We ran DFT-r2SCAN on monoclinic Sr<sub>4</sub>CoN<sub>3</sub> [C2/m] (remark: the magnetic order is undecided) and found that its maximum local magnetic moment is 2.06 μB, its magnetization is 0.00 T, its abs((N_↑ − N_↓)/(N_↑ + N_↓)) at E<sub>F</sub> is 0.00 % and its energetic preference for ferromagnetism over the lowest-lying alternative ordering is -11 meV per magnetic atom.